Computed values

Sc<sub>3</sub>FeSn [Pm-3m] by PBEsol+DMFT → electronic specific heat coefficient C<sub>el</sub>/T 7.550 mJ/(mol K²)
TiRu<sub>2</sub> [Cmmm] by PBEsol+DMFT → electronic specific heat coefficient C<sub>el</sub>/T 9.816 mJ/(mol K²)